{"compound": "PrPdSn", "space_group": "P-62m", "method": "DFT-r2SCAN", "volume-specific absorption cross-section σ_abs/V of a small sphere in H₂O (400–700 nm) [μm²/μm³]": 12, "volume-specific absorption cross-section σ_abs/V of a small sphere in H₂O (700–1350 nm) [μm²/μm³]": 3.8}